Q: What does r²SCAN+D3(BJ)-ATM+SOC give for the (001) face of potassium dichloroiodate (KICl<sub>2</sub>) in C2/c (13.0-Å-thick slab)?
A: The surface energy is 0.13 J/m².

Q: What does r²SCAN give for a beta-sodium borohydride(113) slab in P4<sub>2</sub>/nmc (remark: perhaps lowered by a distortion)?
A: The surface energy is 0.23 J/m².

Q: What does r²SCAN give for an AlZnAg(10-11) slab in P-3m1?
A: The surface energy is 0.77 J/m².

Q: What does r²SCAN+rVV10 give for an Al<sub>2</sub>Mg<sub>15</sub>Ba<sub>2</sub>(110) slab in C2/m?
A: The surface energy is 0.79 J/m².